Simulation summary

| formula | space group | method | refractive index at 589 nm at 35° to the c axis | real part of the refractive index for E ∥ b at 589 nm | refractive index at 589 nm for light polarized at 50° to a |
|---|---|---|---|---|---|
| CsRb2AlS3 | C2/m | r2SCAN+rVV10 shifted to the HSE06 gap | 1.91 | 1.94 | 1.95 |